crystal	space group	method	remark	net magnetic moment [μB/formula unit]
BaPbF₄	P4/mmm	r2SCAN	-	0.00
stannite Cu₂MnSnSe₄	I-42m	optB88-vdW	other calculations of this phase find no net moment	4.89